First-principles data

Within r2SCAN meta-GGA, ZnBa4 [I4/mmm] is found to have an ωp of 1.70 eV, a Fermi velocity vF (rms) of 2.44 ×10⁵ m/s, a ρ0 × λ of 45.4 ×10⁻¹⁶ Ω m², a lowest free-carrier plasma energy of 1.30 eV, an ωp,max of 1.87 eV and a ρλ product along the best axis of 38.9 ×10⁻¹⁶ Ω m². PdSr3Ba [Pmn21] was studied in r2SCAN+rVV10, where its ωp equals 1.70 eV, its Fermi velocity vF (rms) equals 2.87 ×10⁵ m/s, its ρ0 × λ equals 53.1 ×10⁻¹⁶ Ω m², its ωp,max equals 2.06 eV and its ρλ product along the best axis equals 36.9 ×10⁻¹⁶ Ω m². Within r2SCAN meta-GGA, OsTl3Cs2O6 [C2/m] is found to have an ωp of 0.98 eV, a Fermi velocity vF (rms) of 1.82 ×10⁵ m/s, a ρ0 × λ of 103 ×10⁻¹⁶ Ω m², a lowest free-carrier plasma energy of 0.49 eV, an ωp,max of 1.53 eV and a ρλ product along the best axis of 46.9 ×10⁻¹⁶ Ω m². Al2Hf2Sc [P4/mbm] was studied in r2SCAN meta-GGA, where its ωp equals 3.85 eV, its Fermi velocity vF (rms) equals 3.63 ×10⁵ m/s, its ρ0 × λ equals 13.4 ×10⁻¹⁶ Ω m², its lowest free-carrier plasma energy equals 2.53 eV, its ωp,max equals 5.63 eV and its ρλ product along the best axis equals 7.13 ×10⁻¹⁶ Ω m². Within r2SCAN+rVV10, Ga2AuTe4 [P-42m] is found to have an ωp of 2.69 eV, a Fermi velocity vF (rms) of 4.27 ×10⁵ m/s, a ρ0 × λ of 30.6 ×10⁻¹⁶ Ω m², a lowest free-carrier plasma energy of 1.55 eV, an ωp,max of 3.11 eV and a ρλ product along the best axis of 24.2 ×10⁻¹⁶ Ω m². Within r2SCAN meta-GGA, YScAu4Ga2 [R-3m] is found to have an ωp of 5.75 eV, a Fermi velocity vF (rms) of 7.64 ×10⁵ m/s, a ρ0 × λ of 12.0 ×10⁻¹⁶ Ω m², a lowest free-carrier plasma energy of 5.42 eV, an ωp,max of 5.90 eV and a ρλ product along the best axis of 11.5 ×10⁻¹⁶ Ω m². Within r2SCAN+rVV10, PtLa2Te [R3m] is found to have an ωp of 1.53 eV, a Fermi velocity vF (rms) of 3.30 ×10⁵ m/s, a ρ0 × λ of 73.1 ×10⁻¹⁶ Ω m², a lowest free-carrier plasma energy of 0.94 eV, an ωp,max of 1.75 eV and a ρλ product along the best axis of 56.9 ×10⁻¹⁶ Ω m². Ag2LiCl6 [P21/c] was studied in r2SCAN+rVV10, where its ωp equals 1.44 eV, its Fermi velocity vF (rms) equals 1.90 ×10⁵ m/s, its ρ0 × λ equals 49.4 ×10⁻¹⁶ Ω m², its lowest free-carrier plasma energy equals 0.66 eV, its ωp,max equals 1.86 eV and its ρλ product along the best axis equals 32.9 ×10⁻¹⁶ Ω m².